Compound & Space group & Functional & Result \\
\hline
Ca3Ag2In & P4/mmm & HSE06 hybrid DFT & volume of the unit cell (6 atoms) 163.3 Å³ \\
Ti3Pt4 & I4/mmm & r2SCAN meta-GGA & volume of the unit cell (Z = 2) 222.9 Å³ \\
Zn2BaCs2Se4 & C2/m, no. 12 & r2SCAN meta-GGA & volume of the unit cell 602.4 Å³; number of formula units Z 2 \\
Tl2FrCl3 & I4/mmm, no. 139 & r²SCAN+SOC & volume of the unit cell 451.3 Å³; number of formula units Z 2 \\
TaAs2 & P6_222, no. 180 & DFT (PBEsol) & volume of the unit cell 147.4 Å³; number of formula units Z 3 \\
NiMo2Ti & R-3m, no. 166 & r²SCAN+rVV10 & volume of the unit cell (hexagonal axes) 175.6 Å³; number of formula units Z 3; volume per atom 14.64 Å³ \\
SnGe3 & I-42d & DFT (PBE) & volume of the unit cell 428.3 Å³; number of formula units Z 4; volume per atom 26.77 Å³ \\
perovskite CdVO3 & Pnma & DFT (PBEsol) & volume of the unit cell (Z = 4) 209.4 Å³; volume per atom 10.47 Å³ \\
CsInTe2 & I-4m2 & SG4 & volume of the unit cell 311.2 Å³; number of formula units Z 2 \\
Zn3BN3 & R32 & r2SCAN meta-GGA & volume of the unit cell (hexagonal axes) 243.0 Å³; number of formula units Z 3 \\
YOCl & P4/nmm & TPSS & volume of the unit cell (6 atoms) 101.4 Å³ \\
SnSi4Ge5 & I-4m2, no. 119 & r2SCAN meta-GGA & volume of the unit cell (20 atoms) 452.9 Å³ \\
CrGa2ScO6 & R3, no. 146 & HSE06 hybrid DFT & volume of the unit cell (hexagonal axes) 305.0 Å³; number of atoms in the cell 30 \\
InCd2CuS4 & I-42m, no. 121 & r²SCAN+rVV10 & volume of the unit cell 366.6 Å³; number of atoms in the cell 16 \\
TiHfSiGeO8 & I-4m2, no. 119 & WC & volume of the unit cell 255.7 Å³; number of atoms in the cell 24 \\
NiTi5N & Cmc2_1, no. 36 & r2SCAN meta-GGA & volume of the unit cell 398.4 Å³; number of formula units Z 4 \\